{"compound": "Mg4Nb2Se9", "space_group": "P63/m", "method": "MACE-MPA-0+D3(BJ) (machine-learned potential)", "unit cell volume (Z = 2) [Å³]": 697.8}
{"compound": "PtBr2", "space_group": "R-3m", "method": "r2SCAN+rVV10", "cell volume (hexagonal axes, 54 atoms) [Å³]": 1456}
{"compound": "C5Si9", "space_group": "R3m", "method": "GFN1-xTB (tight binding)", "remark": "doubtful: it relaxed to a cell whose proportions differ from the given one's by over 8%", "conventional cell volume (hexagonal axes) [Å³]": 584.0, "number of formula units Z": 3}
{"compound": "Zr2NiAu3", "space_group": "P4mm", "method": "DFT (PBEsol)", "unit-cell volume [Å³]": 103.4, "number of formula units Z": 1}
{"compound": "Hg2SnGeAs3P", "space_group": "P1", "method": "DFT (PBEsol)", "unit cell volume (8 atoms) [Å³]": 206.9}
{"compound": "NbZrGeO6", "space_group": "P3m1", "method": "DFT (PBE)", "unit cell volume [Å³]": 101.2, "number of atoms in the cell": 9, "volume per atom [Å³]": 11.24}
{"compound": "Ruddlesden-Popper Ba2SnO4", "space_group": "I4/mmm", "method": "DFT (PBEsol)", "unit cell volume [Å³]": 227.0, "number of formula units Z": 2}
{"compound": "ZrSSe", "space_group": "P3m1", "method": "PBE+D3(BJ)", "unit-cell volume [Å³]": 69.23, "number of atoms in the cell": 3, "volume per atom [Å³]": 23.08}
{"compound": "La2SiBr2", "space_group": "P-3m1", "method": "HSE06+D3(BJ)", "unit cell volume (Z = 1) [Å³]": 157.8}
{"compound": "ZrSiO", "space_group": "P4/nmm", "method": "r2SCAN meta-GGA", "cell volume (6 atoms) [Å³]": 79.38, "volume per atom [Å³]": 13.23}
{"compound": "K2MoOBr5", "space_group": "I4mm", "method": "MACE-MPA-0 (machine-learned potential)", "remark": "doubtful: it relaxed to a cell whose proportions differ from the given one's by over 8%", "unit cell volume [Å³]": 589.3, "number of atoms in the cell": 18, "volume per atom [Å³]": 32.74}
{"compound": "ScCN", "space_group": "C2/m", "method": "MACE-MPA-0 (machine-learned potential)", "cell volume V [Å³]": 134.7, "number of formula units Z": 4}
{"compound": "Zr5Sn4", "space_group": "P63/mcm", "method": "r2SCAN meta-GGA", "unit-cell volume (Z = 2) [Å³]": 402.3, "volume per atom [Å³]": 22.35}
{"compound": "In3BN4", "space_group": "P3m1", "method": "SevenNet-l3i5 (machine-learned potential)", "volume of the conventional unit cell [Å³]": 108.9, "number of atoms in the cell": 8}
{"compound": "ZnCoO2", "space_group": "P3m1", "method": "r2SCAN+U", "unit cell volume (Z = 2) [Å³]": 95.04}
{"compound": "Ni2AuAl", "space_group": "P4/mmm", "method": "r2SCAN meta-GGA", "volume of the unit cell [Å³]": 50.92, "number of formula units Z": 1}
{"compound": "CsNdS2", "space_group": "R-3m", "method": "r2SCAN+rVV10", "cell volume V (hexagonal axes) [Å³]": 370.4, "number of formula units Z": 3, "volume per atom [Å³]": 30.87}
{"compound": "perovskite NdCrO3", "method": "r2SCAN meta-GGA", "unit-cell volume [Å³]": 230.0, "number of formula units Z": 4}
{"compound": "WTe2", "space_group": "Pnma", "method": "rVV10", "cell volume (Z = 4) [Å³]": 324.7}
{"compound": "GeTaS3", "space_group": "Pnma", "method": "r2SCAN meta-GGA", "conventional cell volume (20 atoms) [Å³]": 440.6}
{"compound": "Ca2UAs2O10", "space_group": "C2/m", "method": "PBEsol+U", "unit-cell volume (Z = 2) [Å³]": 413.4, "volume per atom [Å³]": 13.78}
{"compound": "LuNiGa5", "space_group": "P4/mmm", "method": "r2SCAN meta-GGA", "unit cell volume (Z = 1) [Å³]": 116.0}
{"compound": "Ba2Cu2PSb", "space_group": "P-6m2", "method": "PET-OMat-S (machine-learned potential)", "conventional cell volume [Å³]": 160.3, "number of atoms in the cell": 6}
{"compound": "Pt3Ag", "space_group": "R-3m", "method": "PET-OMat-S (machine-learned potential)", "volume of the conventional unit cell (hexagonal axes) [Å³]": 191.7, "number of formula units Z": 3}